Calculated properties

Crystal  Symmetry  System  Theory  Remark  Result
Y4Al2O9  P21/c  -  r²SCAN  -  strongest Raman line 380 cm-1; strongest Raman line percent of area 6; strongest Raman line efficiency 9.3 ×10⁻⁹ per cm per sr; total Raman efficiency 160 ×10⁻⁹ per cm per sr; mean electronic permittivity 3.46
Hf3Pt  Pm-3n  -  optB88-vdW  -  density of states within about 0.2 eV of the Fermi level 1.118 states/eV per atom
VMoAl  P3m1  -  r²SCAN  -  volume 14.6 Å³/atom
cubic Xe(111)/monoclinic YTaO4(010) heterointerface  -  -  r2SCAN+rVV10 with HSE06 band edges  -  valence offset (film less substrate) 0.47 eV; conduction offset (film less substrate) 1.81 eV
Ti3MoC4  R-3m  -  r²SCAN  -  reflectance (450 nm) 47 %; reflectance (550 nm) 43 %; reflectance (633 nm) 43 %; reflectance (650 nm) 43 %
monoclinic As2Se3(010)/cubic ScNiBi(110) stack  -  -  r2SCAN+rVV10  -  work of separation 1.19 J/m²; shortest distance across 2.34 Å; interface dipole 0.70 eV
NaIBr4  C2/c  -  r2SCAN+rVV10  -  hole density of states mass 11 m_e; effective density of valence states at 300 K 9.8e+20 per cm³; distance to the next valence band 0.00 eV
CuPt2RhO6  Cmmm, orthorhombic  -  r2SCAN+U  -  states at the Fermi level 0.36 per eV per atom
La3FeAlS7  P63, hexagonal  -  r²SCAN  -  mean Bader basin volume (La) 20.8 Å³; mean Bader basin volume (Fe) 10.8 Å³; mean Bader basin volume (Al) 4.9 Å³; mean Bader basin volume (S) 28.0 Å³
Cr2Zn2Al7  C2/m, monoclinic  -  r²SCAN  -  plasma frequency 2.38 eV; rms Fermi velocity 2.93 ×10⁵ m/s; resistivity times mean free path 28.2 ×10⁻¹⁶ Ω m²; lowest plasma frequency 2.16 eV; highest plasma frequency 2.60 eV; resistivity times mean free path along best axis 24.5 ×10⁻¹⁶ Ω m²
AgZnAsO4  I-4, tetragonal  -  r²SCAN  signs depend on the cell's orientation  electrons' part of the Pockels coefficient (r63) -0.73 pm/V; electrons' part of the Pockels coefficient (r13) -0.46 pm/V; electrons' part of the Pockels coefficient (r51) -0.50 pm/V; electrons' part of the Pockels coefficient (r41) -0.78 pm/V
orthorhombic dibarium silicate  -  substitutional nitrogen on the oxygen site, 4c (0.49, 0.25, 0.58)  r2SCAN with HSE06 band edges  -  transition level above valence band (+2/+1) 1.50 eV; transition level below conduction band (+2/+1) 4.92 eV; transition level above valence band (+1/0) 1.61 eV; transition level below conduction band (+1/0) 4.81 eV; transition level above valence band (0/-1) 2.72 eV; transition level below conduction band (0/-1) 3.70 eV
Sc2HfZn8  C2/m, monoclinic  -  r²SCAN  -  width of hyperbolic range 0.00 eV; mean interband ε2 from 800 to 2500 nm 41
Sn2WMoS8  P3m1, trigonal  -1% uniaxial strain parallel to [1-100]  r2SCAN0  doubtful: the step to a band edge, which was taken from another method's bands, may not hold here  calculated band gap 1.09 eV
Ni2In-type calcium difluoride  -  -  RPA@r2SCAN  -  energy relative to the fluorite structure 207.0 meV/atom
double perovskite La2CoTiO6  -  -  r2SCAN+U  -  vibrational free energy (50 K) 57 meV/atom; vibrational free energy (100 K) 56 meV/atom; vibrational free energy (200 K) 45 meV/atom; vibrational free energy (298 K) 27 meV/atom; vibrational free energy (600 K) -68 meV/atom; vibrational free energy (1000 K) -251 meV/atom
trigonal SrMg2N2(0001)/cubic CdSe(110) heterointerface  -  -  r2SCAN+rVV10 with HSE06 band edges  -  valence offset (film less substrate) 0.65 eV; conduction offset (film less substrate) 2.21 eV
EuTiV2O8  C2, monoclinic  -  HSE06  -  calculated band gap 0.31 eV
Sc2YN3  Cmcm, orthorhombic  -  mTASK  -  calculated band gap 0.96 eV
Mg2InTi3S8  R-3m, rhombohedral  -  HSE06  -  calculated band gap 1.57 eV
Hf(0001) bonded to HfO2(100) (polar orthorhombic hafnia structure)  -  -  r2SCAN+rVV10  this method failed a lab check: a work of adhesion's change between two substrates  work of separation 2.50 J/m²; work of adhesion (at most twice the metal's surface energy) 2.50 J/m²; contact angle 81 degrees
Fe3Rh4Ge  P4/mmm, tetragonal  -  r²SCAN  metallic, and in good metals electrons carry most of the heat  bulk over shear modulus 2.53; longitudinal sound speed 5.74 km/s; transverse sound speed 2.92 km/s; mean sound speed 3.27 km/s; Debye temperature 411 K; minimum lattice thermal conductivity 1.1 W/(m K)
Sr2BeN2  I4/mmm, tetragonal  -  derived from AFQMC on cohesion (with the RPA's size correction)  -  correlation contribution to the cohesive energy 1.81 eV per atom
NbAu2  P6/mmm, hexagonal  -  LDA  doubtful: it includes the strain energy of another functional's geometry  energy of formation -0.20 eV/atom